DFT results

compound & symmetry & case & method & isomer shift (IS) at the Ir site relative to Ir metal [mm/s] \\
\hline
Y3Ru2Ir & P4/mmm & 193Ir Mössbauer spectroscopy & r²SCAN & 1.23 \\
ScTiIrGa & P4mm & 193Ir Mössbauer spectroscopy & r²SCAN & 1.27 \\
ErIr2Si2 & I4/mmm & 193Ir Mössbauer spectroscopy & r²SCAN & -0.06 \\
YIr3B4 & P6_3/m & 193Ir Mössbauer spectroscopy & r²SCAN & 0.17 \\
LaMnIrGe2 & I-4m2 & 193Ir Mössbauer spectroscopy & r²SCAN & -0.39 \\
Y2IrInC & P4/mmm & 193Ir Mössbauer spectroscopy & r²SCAN & 0.87 \\
1T-iridium ditelluride & - & 193Ir Mössbauer spectroscopy & r2SCAN+rVV10 & -0.29 \\
CaCd2IrO6 & P21/c & 193Ir Mössbauer spectrum & r²SCAN & 0.93 \\
Y5IrZn4 & P4/mmm & 193Ir Mössbauer spectroscopy & r²SCAN & 1.63 \\
PrIrP & I4_1md & 193Ir Mössbauer spectroscopy & r²SCAN & 0.56 \\
Y2NiIrSi4 & Amm2 & 193Ir Mössbauer spectroscopy & r²SCAN & 1.02 \\
CaIrIn2Al2 & Pmma & 193Ir Mössbauer spectroscopy & r²SCAN & 0.26 \\
Ca3Ir2Ge4 & C2/m & 193Ir Mössbauer spectroscopy & r²SCAN & -0.07 \\
Cu2NiIrO6 & P1 & 193Ir Mössbauer spectroscopy & r²SCAN & 0.20 \\
YIrSi & P21/c & 193Ir Mössbauer spectrum & r²SCAN & 0.61 \\
Y2RhIrIn4 & Amm2 & 193Ir Mössbauer spectroscopy & r²SCAN & 0.22 \\
Sc2IrPtAl4 & Amm2 & 193Ir Mössbauer spectroscopy & r²SCAN & 1.17 \\